- RhNiAl₂ intermetallic (P4/mmm): SevenNet-l3i5 (machine-learned potential) min. optical phonon freq. at Γ (imag. as negative) 97.33 1/cm
- Ta₂WCu intermetallic (Fm3̄m): PET-OMat-S (machine-learned potential) min. optical phonon freq. at Γ (imag. as negative) 121.8 1/cm
- yttrium gallium aluminum nitride YGaAl₂N₄ (Pmm2): r2SCAN+D3(BJ)-ATM min. optical phonon freq. at Γ (imag. as negative) 131.4 1/cm, average high-frequency dielectric constant 5.393, mean long-wavelength refractive index 2.322
- lithium copper scandium sulfide LiCuSc₂S₄ (I4̄2m): DFT (LDA) min. optical phonon freq. at Γ (imag. as negative) 74.06 1/cm, average high-frequency dielectric constant 6.758, mean long-wavelength refractive index 2.600
- copper nickel indium antimonide CuNi₂InSb (P3m1): PET-OMat-S (machine-learned potential) min. optical phonon freq. at Γ (imag. as negative) 88.46 1/cm
- barium gold oxide Ba₂AuO₃ (Immm): DFT-HSE06 min. optical phonon freq. at Γ (imag. as negative) 78.92 1/cm
- In₅Ga intermetallic (C2/m): DFT-PBEsol min. optical phonon freq. at Γ (imag. as negative) 24.29 1/cm
- silver strontium lanthanum selenide AgSr₂LaSe₄ (P2/m): DFT-PBEsol min. optical phonon freq. at Γ (imag. as negative) -25.95 1/cm
- Zr₃SeS₅ (R3): PET-OMAD-S+D3(BJ) (machine-learned potential) min. optical phonon freq. at Γ (imag. as negative) 78.37 1/cm
- potassium tin arsenide KSnAs (P3m1): DFT-HSE06 min. optical phonon freq. at Γ (imag. as negative) 83.94 1/cm
- Ba₃Bi₂ intermetallic (R3̄): DFT-PBEsol min. optical phonon freq. at Γ (imag. as negative) 40.38 1/cm
- Rh₄Sn₃Pb₅ intermetallic (P4̄3m), +2.4% uniaxial strain along [110], other dimensions held: DFT-r2SCAN min. optical phonon freq. at Γ (imag. as negative) 40.62 1/cm
- In3AlNSb3 (Amm2), +3% shear strain between [010] and [001]: DFT-r2SCAN min. optical phonon freq. at Γ (imag. as negative) 37.33 1/cm
- yttrium indium aluminum nitride Y₂In₂AlN₅ (R3̄m): DFT-r2SCAN min. optical phonon freq. at Γ (imag. as negative) 77.66 1/cm
- HfTi3Si2C6 (P3m1), +1.5% biaxial strain in the (0001) plane, other dimensions held: DFT-r2SCAN min. optical phonon freq. at Γ (imag. as negative) 48.23 1/cm
- Cs2ZnMgI2Br4 (I4/mmm): DFT-r2SCAN min. optical phonon freq. at Γ (imag. as negative) -62.63 1/cm, average high-frequency dielectric constant 3.684, mean long-wavelength refractive index 1.919